[r²SCAN with HSE06 band edges] HfO2 in P42/nmc, Sc on Hf's site: emission width at 300 K (electron capture at charge 0) = 0.77 eV
[r²SCAN with HSE06 band edges] C-type Dy2O3, Al_Dy, at (0, 0, 0), Wyckoff 8a (remark: further charges may be stable): emission width at 300 K (electron capture at charge +1) = 0.72 eV
[r²SCAN with HSE06 band edges] columbite-type MgV2O6, Ni_Mg (remark: further charges may be stable): emission width at 300 K (electron capture at charge +1) = 0.54 eV
[r²SCAN with HSE06 band edges] Ca2SnO4 in Pbam, N on O's site, site 4g at 0.23 0.05 0: emission width at 300 K (hole capture at charge -1) = 0.61 eV
[r²SCAN with HSE06 band edges] Na2PtH6 in Fm-3m, no. 225, Cd_Na (remark: further charges may be stable): emission width at 300 K (hole capture at charge 0) = 0.58 eV
[r²SCAN with HSE06 band edges] Ti3Sn7O20 in Cmmm, Al on Ti's site, site 2a at 0 0 0 (remark: further charges may be stable): emission width at 300 K (electron capture at charge 0) = 0.66 eV
[HSE06] alpha-TeO2 in P4_12_12, no. 92, Sn_Te (remark: further charges may be stable): emission width at 300 K (hole capture at charge -1) = 0.68 eV
[r²SCAN with HSE06 band edges] Ca2GeSiN4 in I-4, no. 82, Sb_Ge (remark: further charges may be stable): emission width at 300 K (hole capture at charge -1) = 0.60 eV
[r²SCAN with HSE06 band edges] scheelite-type CaMoO4 in I41/a, La on Ca's site (remark: further charges may be stable): emission width at 300 K (hole capture at charge 0) = 0.68 eV
[r²SCAN+rVV10 with HSE06 band edges] α-SnS, In_Sn: emission width at 300 K (electron capture at charge 0) = 0.33 eV
[r²SCAN+rVV10 with HSE06 band edges] SiSe2 in I4/mcm, Se vacancy: emission width at 300 K (hole capture at charge -1) = 0.37 eV
[r²SCAN with HSE06 band edges] BaGa2Ge2O8 in P2_1/c, no. 14, Ga_Ge, Wyck. 4e, frac. coords [0.06, 0.08, 0.74] (remark: further charges may be stable): emission width at 300 K (electron capture at charge 0) = 0.68 eV
[r²SCAN with HSE06 band edges] α-quartz GeO2, F_O: emission width at 300 K (hole capture at charge -1) = 0.83 eV
[r²SCAN with HSE06 band edges] apatite-type Ba5V3O12F, Pm_Ba, Wyckoff 4f, x = 1/3, y = 2/3, z = 0.0 (remark: further charges may be stable): emission width at 300 K (hole capture at charge 0) = 0.46 eV
[r²SCAN+rVV10 with HSE06 band edges] rock-salt CaSe, As_Se: emission width at 300 K (electron capture at charge 0) = 0.37 eV
[r²SCAN with HSE06 band edges] Hf2N2S in Immm, no. 71, N_S: emission width at 300 K (electron capture at charge 0) = 0.49 eV
[r²SCAN with HSE06 band edges] Ga2Si2O7 in P21/c, V on Ga's site: emission width at 300 K (hole capture at charge 0) = 0.77 eV
[HSE06] wurtz-stannite Cu2MgSiSe4, P_Si: emission width at 300 K (hole capture at charge 0) = 0.33 eV
[r²SCAN with HSE06 band edges] CdGaAsS in R3m, no. 160, F_S: emission width at 300 K (hole capture at charge -1) = 0.37 eV
[r²SCAN with HSE06 band edges] YCuSe2 in C2/m, no. 12, Ni_Cu: emission width at 300 K (hole capture at charge -1) = 0.26 eV
[r²SCAN with HSE06 band edges] ordered Hf0.75Zr0.25O2 in P-1, no. 2, Al_Zr: emission width at 300 K (electron capture at charge 0) = 0.70 eV
[r²SCAN+rVV10 with HSE06 band edges] TmOI in P4/nmm, no. 129, O_I: emission width at 300 K (electron capture at charge 0) = 0.72 eV
[r²SCAN with HSE06 band edges] Ba3MoO6 in C2/m, O vacancy, site 4i at 0.3 0 0.2 (remark: further charges may be stable; The perfect crystal gains by a distortion that a defect or a carrier set off in another calculation, so it is probably unstable at 0 K, and these numbers are for the undistorted form): emission width at 300 K (hole capture at charge +1) = 0.59 eV
[DD-RSH-CAM] BaLu2O4 in Pnma, Lu on Ba's site (remark: further charges may be stable): emission width at 300 K (hole capture at charge 0) = 0.65 eV
[r²SCAN with HSE06 band edges] Zn2GaO2N in Cmc2_1, no. 36, V_N (remark: further charges may be stable): emission width at 300 K (electron capture at charge +3) = 0.54 eV
[r²SCAN with HSE06 band edges] Ca3Al2As4 in C2/c, no. 15, As_i: emission width at 300 K (electron capture at charge 0) = 0.33 eV
[r²SCAN with HSE06 band edges] Cu6Zn3As4S12 in R3, Zn on Cu's site, site 9b at 0.04 0.59 0 (remark: further charges may be stable): emission width at 300 K (hole capture at charge -1) = 0.29 eV
[r²SCAN with HSE06 band edges] LiHo3Ge2O8F2 in C2/c, no. 15, Al_Ge: emission width at 300 K (electron capture at charge 0) = 0.68 eV
[r²SCAN with HSE06 band edges] ZnAl2GeN4 in I-42m, C on N's site: emission width at 300 K (electron capture at charge 0) = 0.48 eV
[r²SCAN with HSE06 band edges] Ca3SbBO3 in P6_3/mmc, no. 194, F_O (remark: further charges may be stable): emission width at 300 K (hole capture at charge -1) = 0.62 eV
[r²SCAN with HSE06 band edges] La4Zr3O12 in P1, no. 1, Ni_Zr, at (0.84, 0.7, 0.46), Wyckoff 1a: emission width at 300 K (electron capture at charge -1) = 0.74 eV
[r²SCAN+rVV10 with HSE06 band edges] PdSeO3 in C2/m, no. 12, F_O, Wyckoff position 8j (0.22, 0.31, 0.71): emission width at 300 K (hole capture at charge 0) = 0.44 eV